Simulation summary

Sc2CuSe (scandium copper selenide) (Cmcm)
functional: r²SCAN
electric field gradient (EFG) Vzz at copper nuclei: -4.83 ×10²¹ V/m²
(Vxx − Vyy)/Vzz at the Cu site: 0.45
unsigned quadrupole coupling constant (QCC) of Cu: 25.7 MHz
maximum copper nuclear quadrupole resonance (NQR) frequency: 13.3 MHz
electric field gradient (EFG) Vzz at selenium nuclei: 1.05 ×10²¹ V/m²
(Vxx − Vyy)/Vzz at the Se site: 0.66

ZrTaMn2 intermetallic (P4/mmm)
functional: r²SCAN
electric field gradient (EFG) Vzz at zirconium nuclei: -2.45 ×10²¹ V/m²
(Vxx − Vyy)/Vzz at the Zr site: 0.00
unsigned quadrupole coupling constant (QCC) of Zr: 10.4 MHz
maximum zirconium nuclear quadrupole resonance (NQR) frequency: 3.13 MHz
electric field gradient (EFG) Vzz at tantalum nuclei: 2.91 ×10²¹ V/m²
(Vxx − Vyy)/Vzz at the Ta site: 0.00